* BaBiAsO6 [P312, #149]: DFT-HSE06 calculated smallest direct gap 3.25 eV, calculated band gap in the presence of spin-orbit coupling 3.21 eV, calculated direct gap Eg,dir with spin-orbit coupling included 3.27 eV
* YNi6Ga6 [Immm, #71]: DFT-r2SCAN C11 241 GPa, C12 95.0 GPa, C13 89.9 GPa, C22 311 GPa, C23 90.7 GPa, C33 253 GPa
* MgHgSe2 [I-42d], (101) surface: DFT-r2SCAN surface energy γ 0.44 J/m²
* LiI(110) (Fm-3m)/BeS(110) (F-43m) interface: r2SCAN+rVV10 work of separation per unit area 0.251 J/m², shortest interatomic distance across the interface 2.54 Å, interface dipole potential -0.440 eV
* CaMg3Si4O12 [C2, #5]: DFT-r2SCAN upper limit of the energy barrier to polarisation reversal 276 meV/atom, upper limit on the depth of the polar energy well 276 meV/atom, upper bound on the ideal switching field 185 MV/cm, energy difference ΔE (non-polar reference minus polar structure) 276 meV/atom
* Fe2NiPb [P4/mmm, #123]: WC magnetic moment 1.27 μ_B/atom
* Ra2Ca2Bi2S [I4/mmm]: r2SCAN+rVV10 shifted to the HSE06 gap calculated absorption onset relative to the band gap 0.03 eV, direct absorption onset at α = 10 μm⁻¹ 1.80 eV, α_direct at λ = 589 nm 15 per μm, maximum theoretical PV efficiency for a 0.5-micrometer-thick absorber (direct absorption only) 29.8 %
* Fe3CoMnNi [P4mm, #99], (001)-plane biaxial strain: +1.6%, cell clamped out of plane: rMS-RPBEl calculated energy gap 0.00 eV
* TcSi [P213]: DFT-r2SCAN V/N 13.3 Å3/atom
* MgTiO(BO3) [Pmc21, #26]: r2SCAN+U energy above the convex hull 0.0 meV/atom, ρ 3.52 g/cc
* MgInAlO4 [P4122, #91]: DFT-r2SCAN average phonon frequency of the Mg atoms 347 cm^-1, average phonon frequency of the In atoms 178 cm^-1, average phonon frequency of the Al atoms 411 cm^-1, average phonon frequency of the O atoms 481 cm^-1
* La2NiGa7 [P4mm]: DFT-r2SCAN per-atom electron population of the occupied Ga(4s) states 1.0, mean energy of the filled gallium 4s states measured from the Fermi level -6.61 eV, per-atom electron population of the occupied Ga(4p) states 2.0, mean energy of the filled gallium 4p states measured from the Fermi level -3.42 eV
* Fe5Co2Ni [I4/mmm, #139], neutral point defect V_Fe (next to 8 Fe), 32 atoms per supercell: DFT-PBEsol DOS within ~0.4 eV of EF 0.894 states/eV per atom, degree of spin polarisation around EF -57.96 %, net μ_spin per cell 67.26 Bohr magnetons, maximum atom-resolved spin moment 2.788 Bohr magnetons
* Ca2RhGa [P21/m, #11]: DFT-r2SCAN imaginary part of the interband dielectric function at 0.5 eV 45, imaginary part of the interband dielectric function at 0.75 eV 33, imaginary part of the interband dielectric function at 1 eV 30, imaginary part of the interband dielectric function at 1.25 eV 24, imaginary part of the interband dielectric function at 1.5 eV 15, imaginary part of the interband dielectric function at 2 eV 12
* hexagonal cadmium(II) selenide: optB86b-vdW formation energy from the elements -0.56 eV/atom; vs experiment: formation enthalpy -34.6 kcal/mol (wurtzite, 298 K)
* FePd3Pt4 [C2/m, #12]: r2SCAN + SOC MAE/V 3.17 MJ/m³, hardness parameter κ 3.42, upper limit of the energy product 68 kJ/m³, spin-only magnetisation 0.58 T
* Pt2CuZn [Fm-3m, #225]: DFT-HSE06 calculated energy gap 0.00 eV
* Ir5Pt [Cmmm, #65], (001)-plane biaxial strain: +2%, cell clamped out of plane: DFT-r2SCAN mean NN distance 2.717 Å, minimum first-shell coordination distance d_min of Ir 2.699 Å, maximum first-shell Ir–neighbour separation r_max 2.829 Å
* Al4SbAs3 [P-43m, #215], point defect O_Sb: r2SCAN+rVV10 with HSE06 band edges no. of unpaired e⁻ (charge +1) 0.00, no. of unpaired e⁻ (charge 0) 1, no. of unpaired e⁻ (charge -1) 0.00
* TiMnRhGe [F-43m, #216], calculated at 300 K: DFT-r2SCAN frequency ω at which the normalized cumulative κL of 100 nm grains reaches 50% 131 cm^-1, frequency ω at which the normalized cumulative κL of 100 nm grains reaches 90% 248 cm^-1
* YMnC2 [Cmcm, #63]: DFT-r2SCAN V/N 12.1 Å3/atom
* MgAgAu14 [P4/mmm, #123]: DFT-r2SCAN plasma energy ħω_p 7.30 eV, Fermi velocity vF (rms) 11.4 ×10⁵ m/s, λ × ρ0 10.9 ×10⁻¹⁶ Ω m², minimum plasma frequency 7.29 eV, Drude plasma energy (maximum over directions) 7.33 eV, ρλ product along the best axis 10.8 ×10⁻¹⁶ Ω m²
* CaAl3 [P63/mmc, #194], spin-orbit: if heavy: r2SCAN with the coupling to phonons γ (r2SCAN, with SOC correction if any) 6.76 mJ/(mol K²)
* InSn (110) surface [I41/amd, #141], t_film = 3.4 Å: DFT-HSE06 workfunction 4.08 eV
* C8H24As6BiN2RbS12 [R-3, #148]: r2SCAN+rVV10 ⟨V_Bader⟩(S) 30.0 Å³
* TlAlGeS3 [P21/m, #11], point defect V_Tl, at the allowed chemical potentials that minimize its formation energy: r2SCAN with HSE06 band edges defect formation energy at mid-gap -0.64 eV
* Pd6Ge2Sb [P-62m], 121Sb Mössbauer spectrum: DFT-r2SCAN Sb isomer shift relative to InSb 1.71 mm/s, signed quadrupole coupling constant (QCC) of Sb -5.10 mm/s, electric field gradient (EFG) Vzz at antimony nuclei 11.6 ×10²¹ V/m², ηQ(Sb) 0.00
* SrSb5 [C2/m, #12]: r2SCAN+rVV10 imaginary part of the interband dielectric function at 0.5 eV 79, imaginary part of the interband dielectric function at 0.75 eV 74, imaginary part of the interband dielectric function at 1 eV 51, imaginary part of the interband dielectric function at 1.25 eV 40, imaginary part of the interband dielectric function at 1.5 eV 28, imaginary part of the interband dielectric function at 2 eV 24
* TaCoP [Pnma, #62], paired Co-on-Ta and Ta-on-Co antisites, charge: 0: DFT-r2SCAN formation energy of a close antisite pair 2.76 eV
* SrMg2F6 [P-31m, #162]: DFT-r2SCAN one-dimensional rms displacement of Sr atoms at 0 K 0.042 Å, one-dimensional rms displacement of Mg atoms at 0 K 0.051 Å, one-dimensional rms displacement of F atoms at 0 K 0.065 Å
* NaPd(SO4)2 [C2/m, #12]: DFT-HSE06 size of the largest magnetic moment inside any palladium atomic sphere 0.64 Bohr magnetons
* SrPd2Sb [R-3m, #166]: DFT-r2SCAN Fermi-level DOS projected onto Sr 4d orbitals (per eV per Sr atom) 0.26, Fermi-level DOS projected onto Pd 4d orbitals (per eV per Pd atom) 0.35, Fermi-level DOS projected onto Sb 5s orbitals (per eV per Sb atom) 0.030, Fermi-level DOS projected onto Sb 5p orbitals (per eV per Sb atom) 0.61